DFT results

At the r²SCAN+U level, KNiAsO4 (R-3) (at 300 K) shows a third-order anharmonic force in classically sampled thermal configurations as a percent of the harmonic force of 17, a four-phonon scattering as a percentage of all scattering of heat-carrying phonons of 9 and a coherences' conductivity κC as a percentage of total lattice thermal conductivity of 5.